DFT results

La3SnO2 (space group I4/mmm) | AM05 | unit-cell volume (Z = 2): 279.9 Å³
La5AgAl4 (space group P4/mmm) | r2SCAN | cell volume (Z = 1): 277.3 Å³
beta-FeNaO2 | HSE06 | unit cell volume (Z = 4): 218.1 Å³
Sn2SiGeO8 (space group I-4m2, #119) | SevenNet-0 (machine-learned potential) | cell volume V: 276.2 Å³ | number of formula units Z: 2
Be2PtMn (space group Fm-3m, #225) | r2SCAN | unit cell volume (Z = 4): 176.6 Å³
Cu2ZnSnS4 (space group Ama2) | PET-OMat-S (machine-learned potential) | conventional cell volume: 657.1 Å³ | number of atoms in the cell: 32 | volume per atom: 20.53 Å³
Mn3Sm2Sb4S12 (space group C2/m, #12) | r2SCAN+rVV10 | volume of the conventional unit cell (Z = 2): 907.6 Å³
Ti4Al2CN (space group P-3m1) | PBEsol | unit cell volume (8 atoms): 106.0 Å³ | volume per atom: 13.24 Å³